Calculated properties

K2PtCl6-type Rb2HfCl6, carriers: electrons
functional: a calculation of masses (PBEsol's bands fitted to HSE06's, with spin-orbit coupling)
minimum vertical separation between the two lowest conduction bands near the CBM (HSE06): 0.00 eV